DFT results

TiAl3-type Pd3In was studied in r²SCAN, where its solar absorptance of a flat surface equals 36 %, its localised surface plasmon Q factor (−ε1/ε2) for 532 nm light equals 0.51, its reflectance (532 nm) equals 61 %, its T_vis (daylight, 10 nm thick film) equals 25 % and its polarization contrast in reflectance at 532 nm equals 1 points.
Within r²SCAN, PtCdSn [F-43m] is found to have a solar absorptance of a flat surface of 26 %, a localised surface plasmon Q factor (−ε1/ε2) for 633 nm light of 2.39, a reflectance (633 nm) of 81 %, a T_vis (daylight, 10 nm thick film) of 58 %, a polarization contrast in reflectance at 633 nm of 0 points and an intermediate-to-maximum principal plasma frequency ratio of 1.
CsPb3Sn2 [P-3m1] was studied in r²SCAN+rVV10, where its solar absorptance of a flat surface equals 36 %, its localised surface plasmon Q factor (−ε1/ε2) for 633 nm light equals 0.34, its reflectance (633 nm) equals 62 %, its T_vis (daylight, 10 nm thick film) equals 28 %, its polarization contrast in reflectance at 633 nm equals 33 points and its intermediate-to-maximum principal plasma frequency ratio equals 1.
Within r²SCAN, Zr3Ta2C5 [R-3m] is found to have a solar absorptance of a flat surface of 49 %, a localised surface plasmon Q factor (−ε1/ε2) for 450 nm light of 0.00, a reflectance (450 nm) of 38 % and a polarization contrast in reflectance at 450 nm of 1 points.
Within r²SCAN, Nb5Te4 [#87] is found to have a solar absorptance of a flat surface of 47 %, a localised surface plasmon Q factor (−ε1/ε2) for 633 nm light of 0.00, a reflectance (633 nm) of 49 %, a T_vis (daylight, 10 nm thick film) of 27 %, a polarization contrast in reflectance at 633 nm of 7 points and an intermediate-to-maximum principal plasma frequency ratio of 0.79.
Within r²SCAN, LiMg2In2 [I4/mmm] is found to have a solar absorptance of a flat surface of 18 %, a localised surface plasmon Q factor (−ε1/ε2) for 300 nm light of 2.77, a reflectance (300 nm) of 80 %, a T_vis (daylight, 10 nm thick film) of 18 %, a polarization contrast in reflectance at 300 nm of 9 points and an intermediate-to-maximum principal plasma frequency ratio of 1.
Within r²SCAN, Li9Al4Sn5 [#164] is found to have a solar absorptance of a flat surface of 42 %, a localised surface plasmon Q factor (−ε1/ε2) for 800 nm light of 0.00, a reflectance (800 nm) of 52 %, a T_vis (daylight, 10 nm thick film) of 16 %, a polarization contrast in reflectance at 800 nm of 17 points and an intermediate-to-maximum principal plasma frequency ratio of 1.